Computed values

At the r²SCAN+U level, TlCuO (R-3c, no. 167) shows a unit cell volume (hexagonal axes, 216 atoms) of 4257 Å³. According to r2SCAN, Heusler Rh2HfAl has a unit cell volume (16 atoms) of 245.6 Å³. At the r2SCAN level, Os4Pd5 (I4/mmm, no. 139) shows a volume of the conventional unit cell of 261.5 Å³, a number of formula units Z of 2 and a volume per atom of 14.53 Å³. At the MACE-MPA-0 (machine-learned potential) level, Ba3Eu3Ca2Mg4 (I4/mmm, no. 139) (remark: not the ground state) shows a volume of the unit cell of 976.6 Å³ and a number of atoms in the cell of 24. According to PBE, V4MoN5 (R-3m, no. 166) has a unit cell volume (hexagonal axes) of 271.3 Å³, a number of atoms in the cell of 30 and a volume per atom of 9.043 Å³. According to r2SCAN, CoNiSn (P63/mmc) has a unit cell volume (Z = 2) of 82.92 Å³ and a volume per atom of 13.82 Å³. At the r²SCAN+rVV10 level, Y10O9(O2)6 (P-1, no. 2) shows a cell volume (62 atoms) of 780.6 Å³. At the MACE-MPA-0 (machine-learned potential) level, Li3AsS3Te (R3m, no. 160) shows a unit-cell volume (hexagonal axes) of 732.0 Å³, a number of atoms in the cell of 24 and a volume per atom of 30.50 Å³.